Simulation summary

Formula	Symmetry	Theory	Shifted branch point energy EBP above the conduction band edge [eV]
MgAl2Te4	No. 227	derived from HSE06 and from an estimate of the branch point (r²SCAN+rVV10)	-0.26